First-principles data

formula, symmetry, theory, remark, result
BiGaS3, Ama2, r²SCAN+SOC, -, undoped conductivity over relaxation time (900 K) 0.00039 ×10¹⁸ per Ω m s
La2HfN2S2, I4/mmm, HSE06+SOC, -, "undoped conductivity over relaxation time (a, 900 K) 0.00039 ×10¹⁸ per Ω m s; undoped conductivity over relaxation time (c, 900 K) 4e-05 ×10¹⁸ per Ω m s"
Sr3InP3, Pnma, r²SCAN+SOC, "The undoped crystal's own electrons and holes change the coefficient by 10 μV/K or more up to 10¹⁸ per cm³ at 900 K, and the second set's often at heavier doping and lower temperature too. Those values hang on the gap, and on giving electrons and holes the same relaxation time. r2SCAN usually makes a gap too narrow. HSE06 gives these bands a gap of 1.42 eV", "undoped conductivity over relaxation time (a, 600 K) 6.8e-05 ×10¹⁸ per Ω m s; undoped conductivity over relaxation time (a, 900 K) 0.0042 ×10¹⁸ per Ω m s; undoped conductivity over relaxation time (b, 600 K) 0.00033 ×10¹⁸ per Ω m s; undoped conductivity over relaxation time (b, 900 K) 0.023 ×10¹⁸ per Ω m s; undoped conductivity over relaxation time (c, 600 K) 3.9e-05 ×10¹⁸ per Ω m s; undoped conductivity over relaxation time (c, 900 K) 0.0022 ×10¹⁸ per Ω m s"
SrMg2P2, P-3m1, r²SCAN+SOC, -, undoped conductivity over relaxation time (900 K) 0.00022 ×10¹⁸ per Ω m s